{"formula": "In3BiPt", "sg": "No. 8", "xc": "PET-OMat-S (machine-learned potential)", "cell volume [Å³]": 278.5, "number of atoms in the cell": 10}
{"formula": "Heusler MnRh2Sn", "sg": "Fm-3m", "xc": "GGA-PBE", "cell volume (Z = 4) [Å³]": 249.1}
{"formula": "HgZnTe2", "sg": "No. 156", "xc": "LDA", "cell volume [Å³]": 119.5, "number of formula units Z": 1, "volume per atom [Å³]": 29.86}
{"formula": "Mg4NiPd2Ag", "sg": "No. 166", "xc": "PET-OMat-S (machine-learned potential)", "cell volume (hexagonal axes) [Å³]": 389.7, "number of formula units Z": 3}
{"formula": "BaSnS3", "sg": "No. 63", "xc": "PET-MAD-S 1.6 (machine-learned potential)", "cell volume (20 atoms) [Å³]": 498.0}
{"formula": "MgMnCu2As2", "sg": "No. 99", "xc": "r²SCAN", "cell volume [Å³]": 95.46, "number of formula units Z": 1}
{"formula": "AgGa2PTe2", "sg": "No. 119", "xc": "SevenNet-0 (machine-learned potential)", "cell volume [Å³]": 329.3, "number of formula units Z": 2}
{"formula": "Ta2CrFe3", "sg": "R-3m", "xc": "r²SCAN", "cell volume (hexagonal axes, Z = 3) [Å³]": 241.0}
{"formula": "MnFe5B3", "sg": "C222", "xc": "r²SCAN", "cell volume (Z = 4) [Å³]": 334.8, "volume per atom [Å³]": 9.300}
{"formula": "Ba2MgF6", "sg": "No. 164", "xc": "r2SCAN+D4", "cell volume [Å³]": 127.6, "number of atoms in the cell": 9}
{"formula": "Ni4InSb", "sg": "No. 187", "xc": "LDA", "cell volume [Å³]": 78.09, "number of formula units Z": 1}
{"formula": "TiMnSn2O8", "sg": "No. 71", "xc": "PET-OMat-S (machine-learned potential)", "cell volume [Å³]": 274.7, "number of formula units Z": 2, "volume per atom [Å³]": 11.44}
{"formula": "half-Heusler TiNiSb", "xc": "GGA-PBE", "cell volume [Å³]": 211.0, "number of formula units Z": 4}
{"formula": "GaVO4 (gallium vanadate)", "sg": "No. 63", "xc": "LDA", "cell volume [Å³]": 267.6, "number of formula units Z": 4}
{"formula": "β-gallium selenide", "sg": "No. 194", "xc": "r2SCAN+rVV10", "cell volume (Z = 4) [Å³]": 196.2}
{"formula": "Fr2PoCl4Br2", "sg": "No. 139", "xc": "GGA-PBEsol", "cell volume [Å³]": 624.7, "number of formula units Z": 2}
{"formula": "GeIrF8", "sg": "No. 162", "xc": "r2SCAN+rVV10", "cell volume [Å³]": 351.6, "number of atoms in the cell": 30}
{"formula": "ScGaAl2Sb4", "sg": "No. 8", "xc": "GGA-PBE", "cell volume [Å³]": 508.9, "number of atoms in the cell": 16, "volume per atom [Å³]": 31.80}
{"formula": "cubic perovskite SRO", "xc": "CHGNet 0.3.0 (machine-learned potential)", "cell volume [Å³]": 63.19, "number of formula units Z": 1}
{"formula": "In4NAsP2", "sg": "No. 156", "xc": "r²SCAN", "cell volume (Z = 1) [Å³]": 189.6, "volume per atom [Å³]": 23.70}
{"formula": "NaCl-type calcium sulfide", "xc": "GGA-PBEsol", "cell volume (8 atoms) [Å³]": 178.6}
{"formula": "Na2Bi2S3Se", "sg": "No. 44", "xc": "LDA", "cell volume (16 atoms) [Å³]": 369.6}
{"formula": "Li2YScS4", "sg": "No. 10", "xc": "r²SCAN", "cell volume (8 atoms) [Å³]": 153.8}
{"formula": "Ni2PdSn", "sg": "P4/mmm", "xc": "GGA-PBEsol", "cell volume [Å³]": 54.32, "number of atoms in the cell": 4, "volume per atom [Å³]": 13.58}
{"formula": "Sc4TiP5", "sg": "No. 194", "xc": "r²SCAN", "cell volume (Z = 2) [Å³]": 360.6}
{"formula": "rock-salt tungsten mononitride", "xc": "r²SCAN", "cell volume (8 atoms) [Å³]": 81.36}
{"formula": "SrFe2As2 (Sr-122)", "sg": "No. 139", "xc": "revPBE+D3", "cell volume (Z = 2) [Å³]": 177.6}
{"formula": "MnF6", "sg": "P-1", "xc": "r2SCAN+U+rVV10", "cell volume [Å³]": 83.65, "number of formula units Z": 1, "volume per atom [Å³]": 11.95}
{"formula": "wurtzite gallium phosphide", "xc": "GGA-PBEsol", "cell volume [Å³]": 82.46, "number of formula units Z": 2}
{"formula": "Sc3Se", "sg": "Cmcm", "xc": "SevenNet-l3i5 (machine-learned potential)", "cell volume (16 atoms) [Å³]": 348.6, "volume per atom [Å³]": 21.79}
{"formula": "TaVN2", "sg": "No. 187", "xc": "PET-MAD-S 1.6 (machine-learned potential)", "cell volume [Å³]": 39.03, "number of formula units Z": 1}
{"formula": "8H-silicon carbide", "xc": "r²SCAN", "cell volume (Z = 8) [Å³]": 165.3}